First-principles data

Au2 Ca1 Sn2 [C2/m]
functional: PBEsol
conventional cell volume (Z = 2): 239.5 Å³
volume per atom: 23.95 Å³